Computed values

Q: What does r²SCAN+D3(BJ)-ATM give for rhombohedral CB4Cl6O (R3m, no. 160)?
A: The unit cell volume (hexagonal axes, Z = 3) is 774.5 Å³ and the volume per atom is 21.51 Å³.

Q: What does r²SCAN+U give for monoclinic Na3Fe5O9 (C2/c, no. 15)?
A: The cell volume V is 858.8 Å³ and the number of atoms in the cell is 68.

Task: estimate the SevenNet-0 (machine-learned potential) result for orthorhombic CuPdAg4 (Pmmm, no. 47).
Answer: unit cell volume 99.71 Å³ and number of formula units Z 1

Q: What does EAM (force field) give for trigonal Cu2Al7 (P-31m, no. 162)?
A: The unit cell volume is 140.8 Å³ and the number of atoms in the cell is 9.

Q: What does LDA give for ScZr4 (I4/m)?
A: The unit cell volume is 215.3 Å³ and the number of atoms in the cell is 10.

Task: estimate the r²SCAN result for orthorhombic Sn5Ge2Si3 (Imm2, no. 44).
Answer: unit cell volume 554.0 Å³ and number of atoms in the cell 20

Task: estimate the PW91 result for trigonal GaAl3N4 (P3m1, no. 156).
Answer: cell volume (8 atoms) 87.96 Å³

Task: estimate the r²SCAN+rVV10 result for 4H-SiC.
Answer: volume of the conventional unit cell (Z = 4) 82.32 Å³

Task: estimate the r²SCAN result for orthorhombic Rh (Cmcm, no. 63).
Answer: volume of the unit cell (16 atoms) 222.4 Å³ and volume per atom 13.90 Å³

Task: estimate the LDA result for tetragonal B2AsN (P-4m2, no. 115).
Answer: unit-cell volume (4 atoms) 37.09 Å³ and volume per atom 9.272 Å³

Task: estimate the MACE-MPA-0 (machine-learned potential) result for Sc6CuTe2 (P-62m).
Answer: conventional cell volume 199.1 Å³ and number of atoms in the cell 9

Task: estimate the r²SCAN result for rhombohedral KTl2ScF6 (R-3, no. 148).
Answer: cell volume (hexagonal axes, 30 atoms) 543.9 Å³

Q: What does PET-OMat-S (machine-learned potential) give for orthorhombic B4P3Sb (Amm2, no. 38)?
A: The unit cell volume is 213.2 Å³ and the number of formula units Z is 2.

Task: estimate the rMS-RPBEl result for cubic Ir7Ga (Fm-3m, no. 225).
Answer: unit cell volume 447.9 Å³, number of formula units Z 4 and volume per atom 14.00 Å³

Task: estimate the r²SCAN+rVV10 result for rhombohedral AsPS3 (R3m, no. 160).
Answer: unit cell volume (hexagonal axes) 288.2 Å³ and number of formula units Z 3

Q: What does r²SCAN give for hexagonal AlHf3N2 (P6_3/mmc, no. 194)?
A: The unit cell volume (Z = 2) is 170.9 Å³ and the volume per atom is 14.24 Å³.

Q: What does r²SCAN give for orthorhombic Ti5Co6Cu (Immm, no. 71)?
A: The cell volume (24 atoms) is 306.5 Å³ and the volume per atom is 12.77 Å³.

Task: estimate the HSE06 result for monoclinic ScSi2 (P2_1/m, no. 11).
Answer: cell volume 99.94 Å³, number of formula units Z 2 and volume per atom 16.66 Å³

Task: estimate the rVV10 result for rhombohedral Cu2TeBr6 (R-3, no. 148).
Answer: volume of the unit cell (hexagonal axes, 27 atoms) 770.9 Å³ and volume per atom 28.55 Å³

Task: estimate the PBEsol result for orthorhombic CaGa2Se2Te2 (Cccm, no. 66).
Answer: volume of the unit cell 770.6 Å³ and number of atoms in the cell 28

Task: estimate the EAM (force field) result for rhombohedral NiAl (R-3m, no. 166) (remark: doubtful: it relaxed to a cell whose proportions differ from the given one's by over 8%).
Answer: cell volume V (hexagonal axes) 164.3 Å³ and number of formula units Z 6

Q: What does PBEsol give for monoclinic Tl4C2SeS5 (C2, no. 5)?
A: The unit cell volume (24 atoms) is 582.0 Å³.

Task: estimate the PET-MAD-S 1.6 (machine-learned potential) result for tetragonal WRh (P4/mmm, no. 123).
Answer: unit cell volume 29.27 Å³ and number of formula units Z 1

Task: estimate the PBE result for trigonal Pb3S2Se (P-3m1, no. 164).
Answer: volume of the unit cell (Z = 1) 167.6 Å³ and volume per atom 27.93 Å³

Q: What does SOGGA11 give for trigonal Co3Pt2 (P-3m1, no. 164)?
A: The unit cell volume is 132.8 Å³ and the number of atoms in the cell is 10.

Task: estimate the GAM result for monoclinic La2PdRh (Pm, no. 6) (remark: doubtful: it relaxed to a cell whose proportions differ from the given one's by over 8%).
Answer: volume of the unit cell (Z = 1) 104.2 Å³

Q: What does optPBE-vdW give for PbCd5S6 (R3)?
A: The unit cell volume (hexagonal axes, 36 atoms) is 1001 Å³ and the volume per atom is 27.80 Å³.

Q: What does PET-OMat-S (machine-learned potential) give for rhombohedral AuCrS2 (R-3m, no. 166)?
A: The volume of the unit cell (hexagonal axes) is 232.4 Å³ and the number of formula units Z is 3.

Q: What does r²SCAN+rVV10 give for AlBSF4 (Fmmm)?
A: The unit-cell volume is 637.8 Å³ and the number of formula units Z is 8.

Q: What does PBE give for hexagonal Cs2Se (P6_3/mmc, no. 194)?
A: The unit-cell volume is 262.9 Å³ and the number of atoms in the cell is 6.

Q: What does PBEsol give for tetragonal Nb2RuCu (I4/mmm, no. 139)?
A: The volume of the unit cell (Z = 2) is 119.3 Å³.

Q: What does PBEsol give for Be2ZnCdTe4 (Pc)?
A: The conventional cell volume is 416.4 Å³ and the number of atoms in the cell is 16.